Computed values

Mn2NiSn (space group F-43m, no. 216) was studied in DFT-PBEsol (remark: not the ground state), where its conventional cell volume (Z = 4) equals 209.8 Å³ and its volume per atom equals 13.11 Å³.
Within HSEsol, La4PdPtSi6 (space group C2, no. 5) is found to have a conventional cell volume (24 atoms) of 507.7 Å³.
lithium hydride (space group Fm-3m, no. 225) was studied in DFT-PBE, where its conventional cell volume equals 63.88 Å³ and its number of formula units Z equals 4.
Pd4O2BrCl3 (space group Imm2, no. 44) was studied in DFT (r2SCAN), where its conventional cell volume equals 405.2 Å³ and its number of formula units Z equals 2.